crystal	symmetry	case	method	remark	substitution energy [eV]
Ba2Pd4SbBi3	C222	Pt on the Pd site (PtPd) (site 2 of 3), 1 in 12	GGA-PBEsol	-	0.17
hafnium triselenide	-	S on the Se site (SSe) (3-fold site) in a sheet, 1 in 48	DFT-LDA	doubtful: it includes the strain energy of another functional's geometry	-0.52
keatite (SiO2)	P43212	F substituting for O (site 1 of 3), 1 in 24	r²SCAN	-	2.56
RhScTe	F-43m	Co on the Rh site (CoRh), 1 in 8	r²SCAN	-	1.33